DFT results

crystal & symmetry & case & theory & result & measured \\
\hline
zinc-blende SZn & - & +3% biaxial strain in (001), no Poisson relaxation & TPSS & m$_{e}$* 0.17 m₀ & unstrained SZn (zincblende, F-43m): electron mass = 0.34 m_e (average mass at zone centre) \\
B1 CZr & - & at 12 GPa & PBEsol & Poisson's ratio ν$_{H}$ in the Hill approximation 0.228; longitudinal sound speed in the polycrystalline material 8.716 km s⁻¹; v$_{t}$ (polycrystal) 5.177 km s⁻¹; Debye characteristic temperature from elastic data 742.0 K & CZr (Fm-3m) at ambient pressure: Poisson's ratio = 0.19 (298 K), longitudinal speed of sound = 8.24 km/s (298 K), Debye temperature = 649 K (calorimetric, per gram-atom basis, average or preferred value, low-temperature heat capacity) \\
wurtzite BP & P63mc & at 3 GPa & vdW-DF-cx & lowest Γ-point phonon frequency excluding acoustic modes (imaginary reported as negative) 203.5 cm-1 & - \\
CuNiTi & I4mm, no. 107 & - & r2SCAN & D$_{calc}$ 7.46 g cm⁻³; formation energy with respect to competing phases -23 meV atom⁻¹; cohesion energy 4.72 eV per atom; DOS(E$_{F}$) 0.43 per eV per atom & - \\
KLi$_{2}$NbS$_{4}$ & I-42m, no. 121 & - & evGW0 from r2SCAN & E$_{g}$^dir (evGW₀) 4.07 eV & - \\
cubic Laves phase Zn$_{2}$Zr & - & - & LDA & DOS near E$_{F}$ (about ±0.4 eV) 0.964 states/eV per atom & - \\
spinel Cr$_{2}$S$_{4}$Zn & Fd-3m, no. 227 & element: Cr & r2SCAN+U+V & average U value from linear response theory with r²SCAN 5.62 eV; average intersite interaction V with the ligands from r2SCAN linear-response theory 0.29 eV & - \\
hexagonal diamond Si & - & [1-100], [11-20] shear strain component = +2.25% & GFN1-xTB (tight binding) & strain energy E$_{s}$ 1.697 meV atom⁻¹; shear stress component 1.099 GPa & - \\
Si2N2O & Cmc21 & Sb substituting for Si, 1 in 12 & PBE & cell parameter a 9.136 angstrom; b 5.578 angstrom; cell length c 4.944 angstrom; mean dopant-site bond length (CN = 4) 2.057 angstrom; ΔV/V (per-atom volumes) 3.390 % & - \\
GeLaNi$_{2}$Rh$_{2}$ & Cmmm, no. 65 & - & r2SCAN & E$_{form}$ -0.6 eV per atom & - \\
linzhiite (FeSi$_{2}$) & - & - & r2SCAN & D$_{calc}$ 5.06 g cm⁻³; formation energy with respect to competing phases 71 meV atom⁻¹; cohesion energy 4.88 eV per atom; DOS(E$_{F}$) 0.30 per eV per atom & density = 4.74 g/cm³ (tetragonal, 298 K) \\
Au$_{4}$BiIn & F-43m, no. 216 & - & r2SCAN & magnetic moment 0.0 μ_B/atom & - \\
B$_{6}$LiTi$_{2}$ & P6/mmm, no. 191 & - & PBE & modulus of elasticity in shear 199 GPa; Young's modulus 452 GPa & - \\
CoNiO$_{6}$Pt$_{2}$ & R3, no. 146 & - & HSE06 & magnetic moment 0.0 μ_B/atom & - \\
Ca$_{3}$In & P6$_{3}$/mmc, no. 194 & - & r2SCAN & D$_{calc}$ 2.86 g cm⁻³; formation energy with respect to competing phases 29 meV atom⁻¹; cohesion energy 2.52 eV per atom; DOS(E$_{F}$) 0.31 per eV per atom & - \\
Pt$_{2}$Se$_{3}$Te & P3m1, no. 156 & - & HSE06 & calculated minimum direct band gap 1.00 eV & - \\